Computed values

compound; space group; method; remark; total magnetic moment [μB per formula unit]
Au16PtPd3U4; P-43m; GGA-PBEsol; another spin order may be lower; 8.77